Computed values

- intermetallic Mg2CuGa (space group P2_1/m, no. 11): DFT (r2SCAN) N(E_F) 0.30 per eV per atom
- intermetallic Sr4Ir2Ga3 (space group C2/m, no. 12): DFT (r2SCAN) N(E_F) 0.51 per eV per atom
- melilite Sr2CoGe2O7: r2SCAN+U number of electrons in occupied 2p states per O atom 5.1, O 2p-band center vs. VBM (occupied states) -3.24 eV
- Zn4MnTe5 (zinc manganese telluride) (space group Cm, no. 8): r2SCAN+rVV10 (remark: without LO-TO splitting) ω_max(Γ) 207 cm-1
- Cs6Ta5ReOCl4F30 (space group P1, no. 1): r2SCAN+rVV10 heat of formation -3.2 eV per atom
- BaSbTe3 (space group P212121): r2SCAN + spin-orbit coupling valence-band spin-splitting energy 33 meV, SOC-induced conduction-band spin splitting 25 meV
- NbSn3S8 (niobium tin sulfide), neutral niobium on the tin site (site 1 of 2) in a sheet, supercell size: 36 atoms, reference: pure elements: vdW-DF-cx (remark: doubtful: it includes the strain energy of another functional's geometry) formation energy -2.0 eV
- HfNb3O6 (hafnium niobium oxide) (space group R-3, no. 148): DFT (r2SCAN) rms atomic displacement of hafnium per Cartesian direction at 0 K 0.027 Å, rms atomic displacement of niobium per Cartesian direction at 0 K 0.030 Å, rms atomic displacement of oxygen per Cartesian direction at 0 K 0.053 Å
- clinopyroxene CaMgSi2O6, holes: HSE06 + spin-orbit coupling maximum S²σ/τ at 300 K 12 ×10¹⁰ W/(m K² s), maximum S²σ/τ at 600 K 19 ×10¹⁰ W/(m K² s), maximum S²σ/τ at 900 K 21 ×10¹⁰ W/(m K² s)
- PS3F (space group Pc, no. 7), (100)-plane biaxial strain: +3.6%: HSE06+D3 calculated minimum direct energy gap 3.469 eV, direction-averaged hole mass m_h (harmonic mean) 1.448 m_e
- AcSnH (actinium tin hydride) (space group Cmcm, no. 63): DFT (r2SCAN) unscreened free-carrier plasma energy ħω_p 2.46 eV, lowest principal unscreened plasma frequency 1.55 eV, energy of the lowest-lying plasmon 12.80 eV, solar absorptance of an opaque sample 55 %, fraction of daylight transmitted by a 10-nm-thick film 30 %, width of the hyperbolic region 0.00 eV
- intermetallic Hf2GaAl6 (space group C2/m, no. 12): DFT (r2SCAN) width of the hyperbolic region 0.00 eV, average interband ε₂ between 800 and 2500 nm 45
- 3R-NbS2 (space group R3m), +1% uniaxial strain along [11-20]: DFT (LDA) V/N 18 Å³/atom
- Cs6Fe3Br14 (cesium iron bromide) (space group P1, no. 1): hybrid DFT (HSE06) maximum magnitude of the atomic-sphere moment μ(Fe) 4.10 μ_B, maximum magnitude of the atomic-sphere moment μ(Br) 0.14 μ_B
- KCaBO3 (space group C2/c, no. 15): AFQMC on cohesion (against r2SCAN) change in cohesive energy on going from DFT to auxiliary-field QMC -0.09 eV per atom
- (100)-oriented B2 MgPd surface, half a plane of Pd termination above Mg: DFT (r2SCAN) azimuthally averaged tensile surface stress 0.9 N/m